crystal & symmetry & method & result \\
\hline
copper silver sulfide (AgCuS) & P2$_{1}$3 & r2SCAN & cell volume (Z = 4) 201.2 Å³; volume per atom 16.77 Å³ \\
GaAl$_{5}$N$_{6}$ & P3m1 & PBEsol & cell volume (Z = 1) 127.4 Å³ \\
tungsten telluride (WTe$_{2}$) & Pmn2$_{1}$ & rev-vdW-DF2 & cell volume (Z = 4) 312.7 Å³ \\
potassium metatitanate (K$_{2}$TiO$_{3}$) & Pnma & r2SCAN+rVV10 & cell volume 429.1 Å³; number of formula units Z 4 \\
Ga$_{3}$AsSe$_{3}$Te$_{3}$ & R3m & r2SCAN+D3(BJ) & cell volume (hexagonal axes) 734.0 Å³; number of formula units Z 3; volume per atom 24.47 Å³ \\
GeSi$_{7}$ & Cm & PET-OMat-S (machine-learned potential) & cell volume (16 atoms) 332.3 Å³; volume per atom 20.77 Å³ \\
L12 Pt$_{3}$Ga & Pm$\bar{3}$m & r2SCAN & cell volume 59.68 Å³; number of atoms in the cell 4 \\
WO3 & P-421m & r2SCAN & cell volume (Z = 4) 223.1 Å³ \\